Simulation summary

Compound & Space group & System & Method & Remark & Result \\
\hline
RhP & Pnma & - & r2SCAN meta-GGA & - & cell volume per atom 13.9 Å^3/atom \\
Ta$_{3}$W & Immm & - & r2SCAN meta-GGA & - & shear modulus of elasticity 81 GPa; Young modulus 217 GPa \\
Bi$_{2}$SiO$_{5}$ & Cmc2$_{1}$ & temp. 300 K & r2SCAN meta-GGA & - & upper cut-off frequency enclosing 50% of the integrated spectral thermal conductivity κ(ω) 112 cm^-1; upper cut-off frequency enclosing 90% of the integrated spectral thermal conductivity κ(ω) 447 cm^-1 \\
Ba$_{3}$Bi$_{2}$TeO$_{9}$ & P-3c1 & - & revTPSS & - & formation enthalpy -1.99 eV per atom \\
Ag$_{2}$Zn$_{2}$Sn & P4/mbm & - & r2SCAN meta-GGA & - & cell volume per atom 18.2 Å^3/atom \\
BaAu$_{4}$Ge$_{2}$ & C2/m & - & r2SCAN meta-GGA & - & mean imaginary part of the interband dielectric function from 800 to 2500 nm 29 \\
Y2Ni2Ga & Immm & - & DFT-LDA & - & cell volume per atom 17.1 Å^3/atom \\
CuIn$_{3}$P$_{2}$S$_{2}$ & P-4m2 & - & r2SCAN meta-GGA & - & Cu RMS displacement per axis at 0 K 0.057 Å; In RMS displacement per axis at 0 K 0.041 Å; P RMS displacement per axis at 0 K 0.049 Å; S RMS displacement per axis at 0 K 0.051 Å \\
Ti$_{3}$Ni$_{3}$Rh & P6$_{3}$/m & - & r2SCAN meta-GGA & - & reflectance at 450 nm 58 %; reflectance at 550 nm 56 %; reflectance at 633 nm 57 %; reflectance at 650 nm 57 % \\
AgBiF$_{4}$ & P4/mmm & Ag-site Sr, at the chemical potential limit most favorable to the defect & r²SCAN with HSE06 band edges & - & formation energy in the +1 charge state with the Fermi level at the valence band maximum -1.11 eV; formation energy in the 0 charge state with the Fermi level at the valence band maximum 2.69 eV \\
LiCu$_{2}$Si & Fm-3m & (331) slab & r2SCAN meta-GGA & perhaps lowered by a distortion & surface energy per unit area 1.10 J/m2 \\
Sr$_{2}$AuIn$_{8}$ & P4/mmm & - & r2SCAN meta-GGA & - & g(E$_{F}$) 0.48 per eV per atom \\
Ba3Ga2Al3 & P63/mmc & (10-11) surface, ending in Ba over Ga & r2SCAN meta-GGA & - & work function φ 2.54 eV \\
WMnRh$_{2}$ & P4/mmm & - & r2SCAN meta-GGA & - & N(E$_{F}$) with SOC 0.75 per eV per atom; cohesive energy including spin-orbit coupling 5.51 eV per atom \\
CsYSeTe & R3m & - & r²SCAN+D3(BJ)-ATM+SOC & - & directional harmonic mean hole mass ⟨1/m$_{h}$*⟩⁻¹ 0.395 m_e \\
V$_{6}$O$_{7}$F$_{5}$ & P1 & - & r²SCAN+U & - & elastic modulus c$_{44}$ 75.6 GPa; elastic modulus c$_{55}$ 100 GPa; elastic modulus c$_{66}$ 119 GPa; elastic modulus c$_{14}$ 11.9 GPa; elastic modulus c$_{15}$ -16.9 GPa; elastic modulus c$_{16}$ -29.2 GPa \\